Within PBE+D3, orthorhombic yttrium orthoferrite (Pnma, No. 62) (remark: in its own antiferromagnetic order) is found to have a magnetic moment of 0.00 μB/formula unit.
CrMoO4 (Cmmm) was studied in r2SCAN, where its magnetic moment equals 0.00 μB/formula unit.
CuPt2Co (P4/mmm, No. 123) was studied in r2SCAN (remark: other calculations of this phase find no net moment), where its magnetic moment equals 2.62 μB/formula unit.
Within HSE03, SnFeMn2 (F-43m, No. 216) (remark: another spin order may be lower) is found to have a magnetic moment of 11.32 μB/formula unit.
Within r²SCAN+U, Na2VO3 (Cmc21) (remark: the magnetic order is undecided) is found to have a magnetic moment of 1.00 μB/formula unit.
Rb2Li2SiO4 (P-1) was studied in r2SCAN, where its magnetic moment equals 0.00 μB/formula unit.
Within r²SCAN+rVV10, NaBiSn3P6O24 (R3, No. 146) is found to have a magnetic moment of 0.00 μB/formula unit.
Ni8AlSi2 (Immm) was studied in r2SCAN, where its magnetic moment equals 0.00 μB/formula unit.
Within r2SCAN, CrYOSe2 (C2/m, No. 12) (remark: the magnetic order is undecided) is found to have a magnetic moment of 0.00 μB/formula unit.
Within r2SCAN, T-phase Al3Zn9Mg8 is found to have a magnetic moment of 0.00 μB/formula unit.
K2CdSn4 (Imm2) was studied in r²SCAN+rVV10, where its magnetic moment equals 0.00 μB/formula unit.
RuErSi (Pnma, No. 62) was studied in r2SCAN (remark: 4f moments left out), where its magnetic moment equals 0.00 μB/formula unit.
Ca3N26 (P-1, No. 2) was studied in r2SCAN, where its magnetic moment equals 0.00 μB/formula unit.
ScFeCaO4 (P21/m, No. 11) was studied in r²SCAN+U, where its magnetic moment equals 0.00 μB/formula unit.
MnSc2SnO6 (R3) was studied in r²SCAN+U, where its magnetic moment equals 0.00 μB/formula unit.
Within r²SCAN+U, uranium(V,VI) oxide (U3O8) (Cmmm, No. 65) is found to have a magnetic moment of 0.00 μB/formula unit.